Simulation summary

Task: estimate the r²SCAN+U result for Rb2NaNpCl6 (space group P21/c).
Answer: nearest neighbours (Np–Cl) 2.74 Å, nearest neighbours (Na–Cl) 2.77 Å and nearest neighbours (Rb–Cl) 3.32 Å

Q: What does DFT-r2SCAN give for TiTa<sub>2</sub>Pt (space group P4<sub>2</sub>/mmc)?
A: The nearest neighbours (Ti–Ti) is 2.53 Å, the nearest neighbours (Ta–Ta) is 2.57 Å and the nearest neighbours (Ta–Pt) is 2.84 Å.

Task: estimate the DFT-r2SCAN result for VNiPt4 (space group Cmmm).
Answer: nearest neighbours (Ni–Pt) 2.59 Å and nearest neighbours (V–Pt) 2.59 Å

Task: estimate the DFT-r2SCAN result for NiRu<sub>4</sub>Ir<sub>7</sub> (space group P-1).
Answer: nearest neighbours (Ir–Ir) 2.64 Å, nearest neighbours (Ru–Ir) 2.64 Å and nearest neighbours (Ni–Ir) 2.67 Å

Task: estimate the DFT-r2SCAN result for KSb(CO<sub>3</sub>)<sub>2</sub> (space group C2/c).
Answer: nearest neighbours (C–O) 1.23 Å, nearest neighbours (Sb–O) 2.13 Å and nearest neighbours (K–O) 2.76 Å

Q: What does r²SCAN+U give for Sr<sub>2</sub>MnO<sub>4</sub> (space group P2<sub>1</sub>/c)?
A: The nearest neighbours (Mn–O) is 1.76 Å and the nearest neighbours (Sr–O) is 2.44 Å.

Task: estimate the DFT-r2SCAN result for La<sub>3</sub>Pd<sub>8</sub>In (space group R3m).
Answer: nearest neighbours (Pd–Pd) 2.73 Å, nearest neighbours (Pd–In) 2.95 Å and nearest neighbours (La–Pd) 3.06 Å

Q: What does DFT-r2SCAN give for Mn2Pd3Ge (space group C2/m)?
A: The nearest neighbours (Pd–Ge) is 2.65 Å and the nearest neighbours (Mn–Pd) is 2.67 Å.

Q: What does DFT-r2SCAN give for FrAuSn<sub>2</sub> (space group Cmcm)?
A: The nearest neighbours (Au–Sn) is 2.84 Å and the nearest neighbours (Fr–Sn) is 3.95 Å.

Task: estimate the DFT-r2SCAN result for Sc2Ru5Si3 (space group Cmc21).
Answer: nearest neighbours (Ru–Si) 2.34 Å, nearest neighbours (Sc–Si) 2.70 Å and nearest neighbours (Sc–Ru) 2.72 Å

Task: estimate the r²SCAN+rVV10 result for FrCu<sub>3</sub>SeS (space group P3m1).
Answer: nearest neighbours (Cu–S) 2.16 Å, nearest neighbours (Cu–Se) 2.28 Å and nearest neighbours (Fr–S) 3.55 Å

Q: What does DFT-r2SCAN give for SrPdAgZn (space group R3m)?
A: The nearest neighbours (Pd–Zn) is 2.60 Å, the nearest neighbours (Ag–Zn) is 2.69 Å and the nearest neighbours (Sr–Ag) is 3.16 Å.